Calculated properties

| compound | symmetry | method | result |
|---|---|---|---|
| monoclinic InAlZnS2Te2 | No. 5 | PBEsol+D3(BJ) | cell volume V (Z = 2) 362.2 Å³; volume per atom 25.87 Å³ |
| monoclinic ordered BeGeP1.5Sb0.5 | No. 5 | r2SCANh | unit cell volume (16 atoms) 305.7 Å³ |
| monoclinic Ga5Al3Ca2 | No. 3 | DFT (PBEsol) | cell volume 200.1 Å³; number of formula units Z 1; volume per atom 20.01 Å³ |
| rhombohedral CaBaN | No. 160 | r2SCAN meta-GGA | cell volume (hexagonal axes) 262.1 Å³; number of atoms in the cell 9 |
| triclinic SbI2F6 | No. 2 | r2SCAN+rVV10 | cell volume (18 atoms) 348.1 Å³ |
| hexagonal CdTi4C2P | No. 187 | HSE06 hybrid DFT | volume of the conventional unit cell 109.1 Å³; number of formula units Z 1 |
| IrAlO4 | I41md | DFT (PBEsol) | conventional cell volume 234.7 Å³; number of formula units Z 4; volume per atom 9.777 Å³ |
| orthorhombic Zn3PbS2Se2 | No. 35 | MACE-MPA-0 (machine-learned potential) | conventional cell volume (16 atoms) 397.9 Å³ |
| tetragonal AgPd2 | No. 139 | r2SCAN meta-GGA | unit cell volume (Z = 2) 93.84 Å³; volume per atom 15.64 Å³ |
| tetragonal FeCeGe3 | No. 107 | DFT (PBEsol) | unit cell volume (Z = 2) 175.5 Å³ |
| tetragonal V2ScLuO8 | No. 82 | HSE06 hybrid DFT | unit-cell volume (24 atoms) 261.1 Å³ |
| rhombohedral ordered Ta0.5Nb0.5B | No. 166 | DFT (PBE) | unit cell volume (hexagonal axes) 146.4 Å³; number of atoms in the cell 12 |